| Crystal | Symmetry | Theory | Calculated onset above band gap [eV] | Onset of direct absorption at 10 per μm [eV] | Direct absorption at 589 nm [per μm] | Efficiency of an ideal solar cell 0.5 μm thick by direct absorption [%] |
|---|---|---|---|---|---|---|
| LiSrSb | Pnma | r2SCAN+rVV10 shifted to the HSE06 gap | 0.58 | 2.42 | 4.5 | 19.0 |
| tetragonal TlBaUSe₄ | I4mm | r2SCAN+rVV10 shifted to the HSE06 gap | 0.18 | 2.11 | 10 | 24.3 |
| hexagonal Co₃MnO₈ | P6₃mc | r2SCAN+U shifted to the HSE06 gap | 0.07 | 2.87 | 0.00 | 11.8 |
| Rb3Cu2MgCl9 | P-3m1 | r2SCAN shifted to the HSE06 gap | 0.00 | 1.30 | 36 | 32.7 |